| compound | symmetry | functional | result |
|---|---|---|---|
| BaTaNbF6 (barium tantalum niobium fluoride) | P312, #149 | DFT-HSE06 | volume of the conventional unit cell (9 atoms) 135.4 Å³; volume per atom 15.05 Å³ |
| TaHfSi2P2 | P4mm, #99 | BEEF-vdW | cell volume 95.48 Å³; number of atoms in the cell 6 |